Computed values

1. face-centered cubic palladium, at 600 kelvin: r²SCAN cubic forces at classical thermal displacements percent of harmonic 25, four phonon percent of heat carrying phonons scattering 21, tunnelling percent of conductivity 1
2. AlTaO4 [P21/c], at 600 K: r²SCAN cubic forces at classical thermal displacements percent of harmonic 18, four phonon percent of heat carrying phonons scattering 13, tunnelling percent of conductivity 18
3. tetragonal Hf5Si4 [P41212, #92], at 600 kelvin: r²SCAN cubic forces at classical thermal displacements percent of harmonic 17, four phonon percent of heat carrying phonons scattering 10, tunnelling percent of conductivity 5
4. orthorhombic neodymium(III) telluride [Pnma, #62], at 600 kelvin: r2SCAN+rVV10 cubic forces at classical thermal displacements percent of harmonic 25, four phonon percent of heat carrying phonons scattering 14, tunnelling percent of conductivity 22